Simulation summary

[HSE06] Cu3Al4 [R-3m, #166], Sn-for-Al substitution (next to 6 Al and 6 Cu), 2.78% Sn doping: D(E) averaged from about 0.4 eV below to about 0.4 eV above EF = 0.267 states/eV per atom
[r²SCAN with HSE06 band edges] cobalt triphosphide [Im-3, #204], Ge-for-P substitution, growth conditions most conducive to defect formation: E_form (EF at midgap) = -0.02 eV
[r²SCAN+U] MgV3O8 [Cm]: ΔE_hull = 66 meV atom⁻¹, density = 3.69 g/cm³ [measured: MgV3O8 (orthorhombic): density 3.42 g/cm³ (from X-ray cell)]
[r²SCAN+rVV10] antimony telluride (0001) with a Ta3AlC2(0001) overlayer: shortest interatomic distance across the interface = 2.72 Å, interface dipole (ID) = 0.76 eV
[r2SCAN] YMgCu [P-62m, #189]: G = 22.0 GPa, Young's modulus = 59.2 GPa, lateral contraction ratio ν = 0.34, density = 4.59 g/cm³, bulk modulus under hydrostatic loading = 63.2 GPa, A^U = 1.4
[r²SCAN+U] Sr2PrCu2GaO7 [Ima2, #46]: praseodymium 5d occupation number per atom = 1.3, occupied Pr 5d band center relative to the valence band maximum = -3.09 eV, copper 3d occupation number per atom = 9.2, occupied Cu 3d band center relative to the valence band maximum = -3.69 eV, gallium 4s occupation number per atom = 0.5, occupied Ga 4s band center relative to the valence band maximum = -5.53 eV
[r2SCAN] Fe3Ir [P2/m, #10]: Fe 3d partial density of states at the Fermi level per eV per Fe atom = 0.27, Ir 5d partial density of states at the Fermi level per eV per Ir atom = 0.35
[PBEsol] HfZr3C4 [Pm-3m, #221], keeping the HfNb3C4 lattice: e-ph coupling constant = 0.138, electron MFP at room temperature = 33.24 nm
[r2SCAN] Rb3NaZn2F8 [P-3m1, #164]: me* = 0.59 mₑ
[r²SCAN+rVV10] Ba2Ca2P2O [I4/mmm, #139], evaluated at temperature T = 600 K: ω at 50% κph accumulation (100 nm grains) = 60 1/cm, ω at 90% κph accumulation (100 nm grains) = 276 1/cm
[BEEF-vdW] CaTaN2 [R-3m]: calculated VBM–CBM gap = 0.00 eV
[PBEsol+D3(BJ)] Ag2C [Fm-3m, #225]: D(E) averaged from about 0.4 eV below to about 0.4 eV above EF = 0.540 states/eV per atom
[MACE-MPA-0 (machine-learned potential)] Ca2ZrSnN4 [P2/m, #10], under 2 GPa: frequency of the lowest Γ-point optical mode (negative values denote imaginary frequencies) = 96.14 1/cm
[HSE06] lithium peroxide [C2/m, #12], interstitial H atom (remark: further charges may be stable): transition level ε(+/0) measured from the VBM = 0.79 eV, donor ionization energy (+/0) = 4.11 eV, acceptor ionization energy (0/-) = 1.49 eV, transition level ε(0/-) measured down from the CBM = 3.41 eV
[r²SCAN+rVV10 with HSE06 band edges] magnesium dititanate (001) with a titanium(0001) overlayer (remark: this method failed a lab check: a barrier's change between two metals on one substrate): n-SBH = 0.44 eV, p-SBH = 4.01 eV
[r²SCAN+rVV10 shifted to the HSE06 gap] C26H18Cl6FeN10S2 [P-1, #2]: calculated blueshift of the absorption onset from the bandgap = 0.02 eV, direct absorption onset at α = 10 μm⁻¹ = 2.86 eV, direct-transition absorption coefficient α(589 nm) = 0.00 per μm, ideal solar conversion efficiency of a 0.5 micron thick PV cell without phonon-assisted absorption = 9.1 %
[r²SCAN+rVV10] C4H14O6P2Sn [P2_1/c, #14]: ΔE_hull = 133 meV atom⁻¹, E_coh per atom = 4.14 eV per atom, density = 2.18 g/cm³, heat of formation with spin-orbit effects included = -0.758 eV per atom
[r2SCAN] Sc5AsSe5 [C2/m, #12]: E_f = -1.90 eV per atom
[r2SCAN] BaMoRuP2 [I-4m2, #119]: mean atomic volume = 20.7 Å3/atom
[r²SCAN+rVV10] InSbS3(001) with a gallium(100) overlayer (remark: this method failed a lab check: work of separation): W_sep = 0.350 J m-2
[WC] Sr2InO4 [I4/mmm, #139]: D(E) averaged from about 0.2 eV below to about 0.2 eV above EF = 1.226 states/eV per atom
[r2SCAN] Ce3FeAlS7 [P6_3, #173], evaluated at temperature T = 300 K: cubic-to-harmonic force ratio in percent at classical thermal displacements = 19, percent of heat-carrying phonon scattering due to four-phonon processes = 7, percentage contribution of tunneling to thermal conductivity = 34
[r²SCAN+U] Cu2NiSnO4 [P2/m], at 600 K: ω at 50% κph accumulation (100 nm grains) = 103 1/cm, ω at 90% κph accumulation (100 nm grains) = 242 1/cm
[r²SCAN+rVV10] CoOsF6 [R-3]: total magnetic moment per atom = 0.62 μB/atom